Computed values

Ru3Ga2Al2 in I4/mmm | r2SCAN meta-GGA | total magnetic moment: 0.00 μB/formula unit
AlSbO4 in Pnc2 | r2SCAN+rVV10 | total spin moment per formula unit: 0.00 μB
Mn3SnN in R-3m | DFT-LDA | magnetic moment: 0.00 μB per formula unit
CuGa2O4 in I41/amd | r2SCAN+U | magnetic moment: 0.00 μB per formula unit
PrY3H6 in P-3m1 | r2SCANh (remark: 4f moments left out; the magnetic order is undecided) | magnetic moment: 0.00 μB/formula unit
VFe2B4 in Immm | r2SCAN meta-GGA | total magnetic moment: 0.00 μB/formula unit
CuGaGe2P4 in Pmm2 | HSE06 hybrid DFT | total magnetic moment per formula unit: 0.00 μB
CuGaSn2O6 in Pmm2 | r2SCAN meta-GGA | magnetic moment per formula unit: 0.20 μB
Sc2Al in P6_3/mmc | r2SCAN meta-GGA | magnetic moment: 0.8 μB/formula unit
Li5NCl2 in R-3m | optB86b-vdW | magnetic moment: 0.00 μB per formula unit
K2PdClF3 in Amm2 | r2SCAN+rVV10 | total spin moment: 0.00 μB/formula unit
Mn2AsPSe8 in P-1 | r2SCAN meta-GGA (remark: another spin order may be lower) | magnetic moment per formula unit: 4.76 μB
AlTa3N6 in Pnma | r2SCAN meta-GGA | magnetic moment: 0.00 μB/formula unit
Lu3Ir3Ga8 in Immm | r2SCAN meta-GGA | net moment: 0.00 μB/formula unit
CuMnBr4 in I-4 | r2SCAN+U+rVV10 | net magnetic moment: 4.00 μB/formula unit
chromium silicon tritelluride in R-3 | r2SCAN+rVV10 | net magnetic moment: 3.0 μB/formula unit
Zr3Mn4Ge4 in Immm | r2SCAN meta-GGA | magnetic moment: 0.00 μB per formula unit
V4Fe5Al in P4/mmm | r2SCAN meta-GGA (remark: doubtful: the cells may be in different spin or electronic states, so their differences needn't come from the stated change; other calculations of this phase find no net moment) | magnetic moment per formula unit: 2.77 μB
MnFe3Co10 in Pm | DFT (PBEsol) (remark: doubtful; another spin order may be lower) | total magnetic moment: 16.79 μB/formula unit
Ca8(OH)14Te·H2O in P1 | r2SCAN+rVV10 | net moment: 0.00 μB/formula unit
Zn2Al3CrS8 in R-3m | DFT (PBE) (remark: another spin order may be lower) | total magnetic moment: 3.00 μB/formula unit
ilmenite-type ZnSiO3 in R-3 | r2SCAN meta-GGA | total magnetic moment: 0.00 μB/formula unit
rhombohedral Y2Fe17 in R-3m | r2SCAN meta-GGA | net magnetic moment: 42.99 μB per formula unit
Mg3NbCo8 in P3m1 | r2SCAN meta-GGA | magnetic moment: 12.17 μB/formula unit